Within r2SCAN+rVV10, Sr2GaBiAs (P21/m) is found to have an absorption cross section per particle volume (C_abs/V) for a small sphere immersed in water, 400 to 700 nm of 12 μm²/μm³ and an absorption cross section per particle volume (C_abs/V) for a small sphere immersed in water, 700 to 1350 nm of 5.4 μm²/μm³.

Within r2SCAN+rVV10, FeNbTe₂ (P2₁/c, monoclinic) is found to have an absorption cross section per particle volume (C_abs/V) for a small sphere immersed in water, 400 to 700 nm of 11 μm²/μm³ and an absorption cross section per particle volume (C_abs/V) for a small sphere immersed in water, 700 to 1350 nm of 4.4 μm²/μm³.

Within r2SCAN, Ba₂In₄Ga₃Sn (P-4m2, tetragonal) is found to have an absorption cross section per particle volume (C_abs/V) for a small sphere immersed in water, 400 to 700 nm of 12 μm²/μm³ and an absorption cross section per particle volume (C_abs/V) for a small sphere immersed in water, 700 to 1350 nm of 4.4 μm²/μm³.

Y₂IrPd (Fm-3m, cubic) was studied in r2SCAN, where its absorption cross section per particle volume (C_abs/V) for a small sphere immersed in water, 400 to 700 nm equals 25 μm²/μm³ and its absorption cross section per particle volume (C_abs/V) for a small sphere immersed in water, 700 to 1350 nm equals 5.9 μm²/μm³.